DFT results

[r²SCAN] hexagonal-diamond germanium (P6₃/mmc), (112̄0) plane strained biaxially by +4.5%: strain along the (112̄0) plane normal = -1.299 %